| Compound | Space group | Theory | Remark | Formation enthalpy [eV per atom] |
|---|---|---|---|---|
| Be2SnGeP2As2 | C2 | DFT-LDA | - | -0.2 |
| orthorhombic FeYO3 | - | LAK | - | -2.9 |
| La2ZnHfO6 | P21/c | HSE | - | -3.2 |
| IrMn8 | I4/mmm | SevenNet-l3i5 (machine-learned potential) | not the ground state | -0.1 |
| tetragonal PtIrNi6 | #123 | r²SCAN | - | 0.0 |
| rhombohedral MoAlFe2O6 | #146 | r²SCAN+U | - | -2.1 |
| hexagonal NiAuO2 | #194 | r²SCAN | - | -0.8 |
| rhombohedral CaAg2GeCl6 | #146 | HSE | doubtful: it includes the strain energy of another functional's geometry | -1.2 |